Formula & Symmetry & Functional & Static relative permittivity \\
\hline
ScInCrF6 & C2 & r2SCAN+U and HSE06 & 10.6 \\